r2SCAN meta-GGA run on La2TiRh4Sb3 (space group P-4m2) finished: shear modulus = 38.6 GPa, Young's modulus = 105 GPa, Poisson ratio = 0.36, density = 8.67 g/cm³, hydrostatic bulk modulus = 123 GPa, universal anisotropy index = 0.28